DFT results

1. ZrTiVO6 (Pca21): r2SCAN unit cell volume 371.9 Å³, number of formula units Z 4